Calculated properties

Calculations on Fe2 Ga3 N5 (space group #119) with r2SCAN yield a largest atomic magnetic moment of 3.29 μ_B, a spontaneous magnetization of 0.00 T and an energy of the lowest non-ferromagnetic order relative to the ferromagnetic state of -679 meV per magnetic atom.